{"formula": "MoPd3", "sg": "Pmm2", "xc": "EAM (force field)", "remark": "without LO-TO splitting", "top zone-centre optical mode [1/cm]": 199}
{"formula": "CuAl2-type Ta2Ni", "xc": "BEEF-vdW", "remark": "without LO-TO splitting", "top zone-centre optical mode [1/cm]": 335}